Computed values

ordered CdSe0.125S0.375Te0.5 (space group Pm, No. 6) was studied in DFT-PBEsol, where its unit cell volume (16 atoms) equals 475.7 Å³.

Within PET-OMAD-S (machine-learned potential), NbPtPb (space group P-62m, No. 189) is found to have a unit cell volume of 168.1 Å³ and a number of atoms in the cell of 9.

Mg14ZnNiO16 (space group P4/mmm, No. 123) was studied in r2SCAN+U, where its unit cell volume equals 297.9 Å³ and its number of formula units Z equals 1.

Within DFT-PBEsol, CePtSi (space group I41md, No. 109) is found to have a unit cell volume (12 atoms) of 242.6 Å³.

Within r2SCAN+rVV10, InS (space group Immm) is found to have a unit cell volume (8 atoms) of 207.7 Å³.

Zr3Pt2NiGe3 (space group Imm2, No. 44) was studied in DFT-r2SCAN, where its unit cell volume equals 335.9 Å³ and its number of atoms in the cell equals 18.

ScLuZr6 (space group P-6m2, No. 187) was studied in BEEF-vdW, where its unit cell volume (Z = 1) equals 192.0 Å³ and its volume per atom equals 24.00 Å³.

ordered AuAlS0.5Se1.5 (space group C2, No. 5) was studied in PET-OMAD-S (machine-learned potential), where its unit cell volume equals 357.3 Å³, its number of atoms in the cell equals 16 and its volume per atom equals 22.33 Å³.

Within DFT (LDA), LiF (space group Fm-3m) is found to have a unit cell volume of 60.25 Å³ and a number of atoms in the cell of 8.

Cd2LaZn3 (space group P6/mmm, No. 191) was studied in r2SCAN-L, where its unit cell volume equals 124.3 Å³, its number of formula units Z equals 1 and its volume per atom equals 20.72 Å³.

PtMoO4 (space group P-1, No. 2) was studied in DFT-PBEsol, where its unit cell volume (24 atoms) equals 259.3 Å³ and its volume per atom equals 10.80 Å³.

Within DFT-PBEsol, ordered AlAs0.5Sb0.5 (space group P3m1, No. 156) is found to have a unit cell volume (4 atoms) of 104.1 Å³ and a volume per atom of 26.02 Å³.